Computed values

Zn$_5$S$_2$SeTe$_2$ (Cm), (010) facet, 8.1 Å thin film
functional: Stillinger-Weber (force field)
surface energy: 0.88 J/m2

Cs$_2$O (Fm-3m)
functional: LDA (VWN)
calculated band gap: 1.47 eV
experimental value: Cs2O (R-3m): band gap 2.0 eV (approximate)

a-Fe$_{77}$P$_{18}$Cr$_5$
functional: r2SCAN meta-GGA
remark: a learned potential made the glass
density: 7.09 g/cm³

TlCl (Pm-3m), using the r2SCAN-rVV10 relaxed structure
functional: DD-RSH-CAM with spin-orbit coupling
calculated band gap: 2.78 eV
experimental value: band gap 3.25 eV (CsCl structure, 4.2 K, indirect, X6+ to R6-)